tetragonal lithium metaborate; PET-OMAD-S (machine-learned potential); cell volume (Z = 4): 114.6 Å³
Hf2InMg in #12; r2SCAN; cell volume (Z = 2): 169.8 Å³
Cu2Ga2Ge in #164; MACE-MPA-0 (machine-learned potential); cell volume: 81.36 Å³; number of formula units Z: 1; volume per atom: 16.27 Å³
Mg6S5Se in P-3m1; r2SCAN; cell volume (Z = 1): 216.9 Å³
CoF3 in C2/m; r²SCAN+U; cell volume: 531.5 Å³; number of atoms in the cell: 32
Ba2IKO6 in #225; PBEsol; cell volume (Z = 4): 633.6 Å³
AgCoCuPt in #25; PBEsol; cell volume (Z = 1): 54.40 Å³; volume per atom: 13.60 Å³
IrTaTi2 in #40; r2SCAN; cell volume (16 atoms): 256.3 Å³
Ni2Sc3Si2 in #57; r2SCAN; cell volume (28 atoms): 451.4 Å³
AgInNi4 in #65; r2SCAN; cell volume (12 atoms): 156.0 Å³; volume per atom: 13.00 Å³
6R-CaSi2 in R-3m; LAK; cell volume (hexagonal axes): 395.4 Å³; number of atoms in the cell: 18
HfSe8Zr3 in #121; MACE-MPA-0 (machine-learned potential); cell volume: 590.7 Å³; number of formula units Z: 2
ScSnGeSbSe2S3 in P3m1; rVV10; cell volume (9 atoms): 219.6 Å³
Br2OOs in #71; rVV10; cell volume (8 atoms): 170.7 Å³; volume per atom: 21.34 Å³
HfTe8W in #89; PBEsol; cell volume (Z = 1): 286.0 Å³; volume per atom: 28.60 Å³
Ti2Co in I4/mmm; optB88-vdW; cell volume: 84.53 Å³; number of atoms in the cell: 6
N3Ti2Y in #164; r2SCAN; cell volume: 65.88 Å³; number of formula units Z: 1; volume per atom: 10.98 Å³
NaBiS2 (sodium bismuth disulfide) in #12; MACE-MPA-0 (machine-learned potential); cell volume: 195.9 Å³; number of atoms in the cell: 8
Cl6GaNS2 in #44; r²SCAN+D4; cell volume (Z = 2): 614.4 Å³
AuSe (gold monoselenide) in #15; AM05; cell volume: 177.2 Å³; number of formula units Z: 4
AsP2S3Th6 in #12; r2SCAN; cell volume (24 atoms): 592.3 Å³
MnNb2W in #123; r2SCAN; cell volume: 64.76 Å³; number of atoms in the cell: 4
MnNi7 in #225; PBEsol; cell volume (Z = 4): 339.8 Å³; volume per atom: 10.62 Å³
MoSb4V in #8; PBEsol; cell volume (Z = 2): 247.0 Å³